* InLuRbF7 (space group P63): r2SCAN meta-GGA total magnetic moment 0.00 μB per formula unit
* FeCdO2 (space group P4/mmm): rev-vdW-DF2 (remark: another spin order may be lower) total magnetic moment 3.18 μB per formula unit
* Pb3Al14Mn12 (space group P4/mmm): r2SCAN meta-GGA total magnetic moment 0.00 μB per formula unit
* GaMn4S5 (space group I4/m): r2SCAN meta-GGA total magnetic moment 0.00 μB per formula unit
* CoZr2H5 (space group P4/ncc): r2SCAN meta-GGA total magnetic moment 1.26 μB per formula unit
* FeMnGe2 (space group P21): DFT (PBE) total magnetic moment 3.14 μB per formula unit
* MgCa3P (space group P21/m): r²SCAN+rVV10 total magnetic moment 0.41 μB per formula unit
* Ir3Pt2CoFe2 (space group Pmm2): r2SCAN meta-GGA (remark: another spin order may be lower) total magnetic moment 9.05 μB per formula unit
* GaLa2Ge2 (space group Amm2): DFT-LDA total magnetic moment 0.00 μB per formula unit
* Ga2Ru6Hf5 (space group I4/mmm): r2SCAN meta-GGA total magnetic moment 0.00 μB per formula unit
* FeCaLiF6 (space group P-31c): r²SCAN+U (remark: the magnetic order is undecided) total magnetic moment 0.00 μB per formula unit
* SrRuIrO6 (space group P312): optB88-vdW (remark: other calculations of this phase find no net moment) total magnetic moment 0.97 μB per formula unit